1. orthorhombic In4AgPdSr2 [Amm2]: DFT (r2SCAN) 450 nm reflectance 56 %, 550 nm reflectance 57 %, 633 nm reflectance 54 %, 650 nm reflectance 53 %
2. cubic AuCu2Ti [F-43m]: DFT (r2SCAN) 450 nm reflectance 49 %, 550 nm reflectance 43 %, 633 nm reflectance 51 %, 650 nm reflectance 53 %
3. monoclinic In5Zr [Cm]: DFT (r2SCAN) 450 nm reflectance 71 %, 550 nm reflectance 71 %, 633 nm reflectance 70 %, 650 nm reflectance 70 %
4. ThAu2Al2 [P4/nmm]: DFT (r2SCAN) 450 nm reflectance 52 %, 550 nm reflectance 56 %, 633 nm reflectance 53 %, 650 nm reflectance 52 %